Zr4RhCu [I422] by DFT-r2SCAN => average Zr Bader charge 0.78 e, average Rh Bader charge -1.87 e, average Cu Bader charge -1.27 e
chalcopyrite MgSnAs2, Mg-on-Sn antisite defect (MgSn) by r2SCAN+rVV10 with HSE06 band edges => unpaired-electron count n_unp at a net charge of 0 0.00, unpaired-electron count n_unp at a net charge of -1 1, unpaired-electron count n_unp at a net charge of -2 0.00
tetragonal AgAlS2(101)/zinc-blende BeTe(110) by r2SCAN+rVV10 => separation work 0.38 J/m^2, minimum distance across the interface d_min 2.09 Å, interface dipole 0.40 eV
La12Co7Al [R-3] by DFT-r2SCAN => relative change in magnetic moment per unit volumetric strain, (dM/M)/(dV/V) 10.7, incompressibility K 27.0 GPa
CuZnGaSe3 [Cm], F on Se's site, site 2a at 0.5 0 0.76 by r2SCAN with HSE06 band edges => ε(−1/+1) − E_v 0.94 eV, E_c − ε(−1/+1) 0.25 eV
monoclinic K5USe5 [C2/m, #12] by r2SCAN+rVV10 => net magnetization 0.00 μB per atom
amorphous SiO2/HfO2 interface modified by an oxide layer of 75 at.% In and 25 at.% Ho on a cation basis by DFT-r2SCAN (remark: a learned potential made the glass) => ΔV_T -0.193 V, thickness increase 2.42 Å, (E − E_crystalline oxide) per cation 0.260 eV
Ac3NpO6Cl3 [P63/m] by DFT-r2SCAN => effective mass of holes in the a–b plane 23 m_e, hole effective mass along [001] 6.5 m_e